DFT results

Task: estimate the r2SCAN result for VMo2P3 [P63/mmc].
Answer: unit cell volume 168.5 Å³, number of atoms in the cell 12 and volume per atom 14.04 Å³

Q: What does SevenNet-l3i5 (machine-learned potential) give for HfMo<sub>3</sub>O<sub>8</sub> [Immm, orthorhombic]?
A: The unit cell volume is 296.1 Å³ and the number of atoms in the cell is 24.